Calculated properties

RbBe2P3O10 (space group C2/c), F_{O} center, site (0.17, 0.07, 0.86), multiplicity 8, Wyckoff letter f by HSE06 -> charge-state transition level (-/+) referenced to the VBM 4.64 eV, charge-state transition level (-/+) under the CBM 2.95 eV